crystal	space group	system	theory	remark	result
Sn2NiMg2	C2/m	-	r2SCAN	-	Im ε_inter at ħω = 3 eV 18; Im ε_inter at ħω = 5 eV 6.1
Cs2SrCaCl6	Fm-3m	-	PET-MAD-S 1.6 (machine-learned potential)	-	mean atomic volume 34 Å³/atom
Al3NP2	P-4m2	under uniaxial strain of +3% in the [001] direction	r2SCAN	without LO-TO splitting	highest Γ-point phonon frequency 610 1/cm
a-Te-Se-Ge (32 at.% Se and 31 at.% Ge, balance Te)	-	-	r2SCAN with HSE06's shift	a learned potential made the glass	n at 1550 nm 3.472
Pt2RhMn2Li	P4/mmm	-	r2SCAN	-	volumetric mass density 11.98 g/cm^3; E_compound − E_competing phases 172 meV atom⁻¹; energy of cohesion 4.58 eV atom⁻¹; D(EF) 0.41 per eV per atom
GaB2P3	P3m1	-	PBEsol	-	mean atomic volume 14 Å³/atom
Ti4C3S	P63/mmc	-	r2SCAN+rVV10	-	bulk modulus B 223 GPa
CdScCsBr6(11-20) slab	P312	slab thickness = 14.0 Å	PBEsol	-	VBM depth below vacuum 6.8 eV
C2/m As2Te3(001) on P42/mnm GeO2(100)	-	-	r2SCAN+rVV10 with HSE06 band edges	-	valence band step from GeO2 to As2Te3 3.95 eV; conduction band step from GeO2 to As2Te3 0.867 eV
Ba2InSi	Amm2	-	r2SCAN	-	indium site moment 0.06 Bohr magnetons
ScYSe3	C2/m	Co(Sc) defect, Wyck. 2a, frac. coords. 0 0 0	HSE06	-	trap level Et − Ev (0/-) 0.36 eV; trap depth Ec − Et (0/-) 1.08 eV
Ga2V3N	P4132	-	r2SCAN	-	Im ε_inter at ħω = 0.5 eV 88; Im ε_inter at ħω = 0.75 eV 64; Im ε_inter at ħω = 1 eV 50; Im ε_inter at ħω = 1.25 eV 34; Im ε_inter at ħω = 1.5 eV 24; Im ε_inter at ħω = 2 eV 20